Sr₂RbF₆ (space group Fmmm)
functional: r2SCAN
absolute value of the nuclear quadrupole coupling constant of strontium: 16.3 MHz
max. NQR freq. (Sr): 2.49 MHz

CrSeO₃F (space group P1̄)
functional: r²SCAN+U
energy above the convex hull: 0.0 meV/atom
crystal density: 4.47 g/cm^3